1. Pd8TeS (space group P-4): HSE12s unit cell volume 158.6 Å³, number of formula units Z 1
2. KIF (space group I4/mmm): PBEsol unit cell volume (Z = 4) 326.5 Å³
3. Mo2AgTe4 (space group Fd-3m): PBEsol unit cell volume 1505 Å³, number of formula units Z 8
4. Sr2ZnPBi (space group P2_1/m): HISS unit cell volume (10 atoms) 312.3 Å³
5. ordered In0.5Al0.5N (space group R3m): PBE unit cell volume (hexagonal axes, 12 atoms) 159.1 Å³, volume per atom 13.26 Å³
6. AgGaO2 (space group P3m1): PBE unit cell volume (Z = 1) 55.82 Å³, volume per atom 13.95 Å³
7. ZrHfN2 (space group P4/mmm): PET-OMat-S (machine-learned potential) unit cell volume 47.55 Å³, number of formula units Z 1
8. HgFe2S4 (space group I-42m): r²SCAN unit cell volume (14 atoms) 309.5 Å³, volume per atom 22.11 Å³
9. CrHf2N2 (space group I4/mmm): r²SCAN unit cell volume (10 atoms) 122.1 Å³
10. LaScO3 (space group P3m1): PBEsol unit cell volume 67.86 Å³, number of atoms in the cell 5
11. CaMgNi4O8 (space group I-4): r²SCAN unit cell volume (28 atoms) 296.8 Å³
12. B1 NaH: PBEsol unit cell volume (8 atoms) 109.8 Å³, volume per atom 13.73 Å³
13. HAlS2 (space group R3m): PET-OMAD-S (machine-learned potential) unit cell volume (hexagonal axes, 12 atoms) 194.0 Å³, volume per atom 16.17 Å³
14. Sr2CoSnO6 (space group R-3): r2SCAN+rVV10 unit cell volume (hexagonal axes, Z = 3) 354.9 Å³
15. Ba2TeCl3 (space group I4/mmm): r2SCAN+rVV10 unit cell volume (24 atoms) 825.4 Å³
16. MgCd3Zn2Te6 (space group P3m1): PBEsol unit cell volume (Z = 1) 383.7 Å³
17. HfZrGe2As2 (space group P4mm): SevenNet-l3i5 (machine-learned potential) unit cell volume 112.7 Å³, number of formula units Z 1
18. CoNi8 (space group I4/mmm): r²SCAN unit cell volume (18 atoms) 189.6 Å³
19. TaPtSi (space group F-43m): PBEsol unit cell volume (Z = 4) 210.4 Å³, volume per atom 17.53 Å³
20. ScBiO2Te (space group I4mm): MACE-MPA-0+D3(BJ) (machine-learned potential) unit cell volume 179.2 Å³, number of atoms in the cell 10
21. InB3NP3 (space group Pm): GFN1-xTB (tight binding) unit cell volume 108.0 Å³, number of atoms in the cell 8
22. CoPt8 (space group I4/mmm): HSE06 (remark: doubtful) unit cell volume 269.1 Å³, number of formula units Z 2, volume per atom 14.95 Å³
23. SrCaTa2O6 (space group I-42m): MACE-MPA-0 (machine-learned potential) unit cell volume 259.8 Å³, number of formula units Z 2
24. Cr5B3 (space group I4/mcm): r²SCAN unit cell volume 288.6 Å³, number of formula units Z 4